Computed values

Compound  Symmetry  Method  Remark  Result
MnNi$_3$  I4/mmm, no. 139  GGA-PBEsol  -  cell volume 172.0 Å³; number of atoms in the cell 16
Ag2SbGaSe4  Fmm2  GGA-PBEsol  doubtful: it relaxed to a cell whose proportions differ from the given one's by over 8%  unit cell volume 816.9 Å³; number of atoms in the cell 32
WMoS4  P-6m2  rev-vdW-DF2  -  unit cell volume 107.3 Å³; number of formula units Z 1; volume per atom 17.89 Å³
Br (bromine)  Immm, no. 71  r2SCAN+D3  -  volume of the conventional unit cell (2 atoms) 60.46 Å³
Ba$_2$GdRuO$_6$  Fm$\bar{3}$m, no. 225  r²SCAN  -  unit-cell volume 593.6 Å³; number of atoms in the cell 40
Ba$_6$Y$_2$Fe$_4$O$_{15}$  C2, no. 5  PBE+U  -  unit cell volume (Z = 2) 910.4 Å³; volume per atom 16.86 Å³
Rb$_4$Pb$_2$Ti$_3$O$_7$  P$\bar{1}$, no. 2  r2SCAN+rVV10  -  unit-cell volume (Z = 4) 1418 Å³
TiNbMnRu  F$\bar{4}$3m, no. 216  GGA-PBEsol  -  unit cell volume (Z = 4) 225.5 Å³; volume per atom 14.09 Å³
Tl2CuScBr6  Fm-3m  r2SCAN+rVV10  -  unit-cell volume (Z = 4) 1141 Å³
PbO  P-43m  r2SCAN+rVV10  -  unit cell volume (8 atoms) 149.1 Å³
LiBa$_4$Ta$_3$O$_{12}$  R3m, no. 160  r²SCAN  -  unit cell volume (hexagonal axes) 839.4 Å³; number of formula units Z 3; volume per atom 13.99 Å³
In$_2$AlSb$_3$  Imm2, no. 44  PET-OMat-S (machine-learned potential)  -  unit cell volume 411.0 Å³; number of atoms in the cell 12; volume per atom 34.25 Å³